{"compound": "Fe3Pt4Cu", "space_group": "P4/mmm", "method": "r2SCAN", "net spin moment [Bohr magnetons per atom]": 1.37}
{"compound": "monoclinic Ca3Mo2O7", "space_group": "Cc", "method": "r²SCAN+U", "net spin moment [Bohr magnetons per atom]": 0.00}
{"compound": "AuCdSn", "space_group": "F-43m", "method": "r2SCAN", "net spin moment [Bohr magnetons per atom]": 0.00}
{"compound": "rhombohedral RaIrF6", "space_group": "R-3m", "method": "r2SCAN", "net spin moment [Bohr magnetons per atom]": 0.12}
{"compound": "monoclinic La2CoRu", "space_group": "P2_1/m", "method": "r2SCAN", "net spin moment [Bohr magnetons per atom]": 0.00}
{"compound": "monoclinic La2ScVO6", "space_group": "P2_1/c", "method": "r²SCAN+U", "net spin moment [Bohr magnetons per atom]": 0.00}
{"compound": "Rb2Cu2ZrS4", "space_group": "P42/mcm", "method": "r²SCAN+rVV10", "net spin moment [Bohr magnetons per atom]": 0.00}
{"compound": "cubic Rh2NiGa", "space_group": "Fm-3m", "method": "r2SCAN", "net spin moment [Bohr magnetons per atom]": 0.52}
{"compound": "Fe4Al3", "space_group": "I4/mmm", "system": "+1.5% uniaxial strain along [001]", "method": "v2-sregTM", "net spin moment [Bohr magnetons per atom]": 1.25}
{"compound": "tetragonal Ce2HfN2S2", "space_group": "I4/mmm", "method": "r2SCAN", "net spin moment [Bohr magnetons per atom]": 0.28}
{"compound": "orthorhombic MnFeCoNiB4", "space_group": "Pmm2", "method": "r2SCAN", "net spin moment [Bohr magnetons per atom]": 0.12}
{"compound": "orthorhombic CuPbMg2O4", "space_group": "Pmm2", "method": "LDA", "net spin moment [Bohr magnetons per atom]": 0.00}
{"compound": "tetragonal SrEuSi2N4", "space_group": "I-4", "method": "r2SCAN", "net spin moment [Bohr magnetons per atom]": 0.88}
{"compound": "KPt3P", "space_group": "P4mm", "method": "PBEsol", "net spin moment [Bohr magnetons per atom]": 0.00}
{"compound": "cubic NpP", "space_group": "Fm-3m", "method": "LDA (VWN)", "net spin moment [Bohr magnetons per atom]": 1.76}
{"compound": "rhombohedral Ra3Fe2O8", "space_group": "R-3m", "method": "r²SCAN+U", "net spin moment [Bohr magnetons per atom]": 0.00}